Compound & Symmetry & Method & Remark & Result & experimental value \\
\hline
NiPdPt₂O₆ & Cmmm & r²SCAN & - & energy of formation -0.74 eV/atom & - \\
V₂Si₂O₉ & P3̄m1 & r²SCAN & - & energy of formation -2.68 eV/atom & - \\
orthorhombic GeS & Pnma & LDA & doubtful: it includes the strain energy of another functional's geometry & energy of formation -0.35 eV/atom & formation enthalpy = -69 kJ/mol (orthorhombic) \\
CaVSiO4 & Imma & r²SCAN+U & - & density 3.96 g/cm³ & - \\